Calculated properties

Calculations on Bi2CaTe4 in #166 with rev-vdW-DF2 yield a cell volume (hexagonal axes) of 732.7 Å³ and a number of atoms in the cell of 21. With PBE, we obtain for Tl3TaSe4 in I-43m a cell volume V of 525.0 Å³, a number of atoms in the cell of 16 and a volume per atom of 32.81 Å³. With BEEF-vdW, we obtain for AlGa2Y4 in #166 a conventional cell volume (hexagonal axes) of 535.3 Å³ and a number of atoms in the cell of 21. Calculations on Mo3Nb2Si in #65 with r2SCAN yield a volume of the conventional unit cell of 189.7 Å³, a number of atoms in the cell of 12 and a volume per atom of 15.81 Å³. With r2SCAN, we obtain for NbI5 in P-1 a conventional cell volume (Z = 2) of 502.3 Å³ and a volume per atom of 41.86 Å³. With PBEsol, we obtain for α-diniobium carbide in #62 a conventional cell volume of 164.5 Å³, a number of formula units Z of 4 and a volume per atom of 13.71 Å³. Calculations on rock-salt ScP in Fm-3m with PBE yield a unit cell volume (Z = 4) of 150.2 Å³. Calculations on Na2B8O13 in P21/c with PET-OMat (a learned potential that was trained on PBE), at its own relaxed structure and not DFT's yield a unit-cell volume of 1038 Å³, a number of formula units Z of 4 and a volume per atom of 11.28 Å³. Calculations on BrI2K3 in #44 with MS-PBEl yield a volume of the unit cell of 748.7 Å³ and a number of atoms in the cell of 12. With r2SCAN, we obtain for CoIrScTi in #216 a cell volume (Z = 4) of 243.0 Å³ and a volume per atom of 15.19 Å³. Calculations on TiAu3 in Pmmn with r2SCAN yield a conventional cell volume of 135.5 Å³ and a number of atoms in the cell of 8. With PBE, we obtain for ordered CaSe0.75Te0.25 in #8 a volume of the unit cell (16 atoms) of 610.5 Å³. With PET-OMAD-S (machine-learned potential), we obtain for Al2Ir in #123 a unit cell volume of 50.59 Å³ and a number of atoms in the cell of 3. Calculations on GeTi2 in #140 with HSE06 yield a cell volume of 191.6 Å³ and a number of formula units Z of 4. With PBE, we obtain for Cr2Ru3Si in #194 a cell volume (12 atoms) of 168.4 Å³. With PET-MAD-S 1.6 (machine-learned potential), we obtain for In2PAs in Pm a unit-cell volume of 324.3 Å³ and a number of formula units Z of 3.